First-principles data

Co2NiAl (P4/mmm, No. 123)
functional: PBEsol+DMFT
electronic heat capacity coefficient γ: 53.96 mJ/(mol K²)

MgTiFe4 (F-43m)
functional: PBEsol+DMFT
electronic heat capacity coefficient γ: 66.36 mJ/(mol K²)

TiTe (Pnma)
functional: PBEsol+DMFT
electronic heat capacity coefficient γ: 5.350 mJ/(mol K²)

Sr2RuPt3Si4 (P-4m2, No. 115)
functional: PBEsol+DMFT
electronic heat capacity coefficient γ: 11.32 mJ/(mol K²)

RuNi2Cu3 (Pm, No. 6)
functional: PBEsol+DMFT
electronic heat capacity coefficient γ: 21.906 mJ/(mol K²)

Y3FeMg5 (P-62m, No. 189), constrained to the Y3FeIn5 lattice
functional: PBEsol+DMFT
electronic heat capacity coefficient γ: 87.444 mJ/(mol K²)

CrN (P-6m2), on the lattice of MoN
functional: PBEsol+DMFT
electronic heat capacity coefficient γ: 11.602 mJ/(mol K²)

WMn2Pt (P4/mmm, No. 123), [110] axis strained uniaxially by +0.8%
functional: PBEsol+DMFT
electronic heat capacity coefficient γ: 28.432 mJ/(mol K²)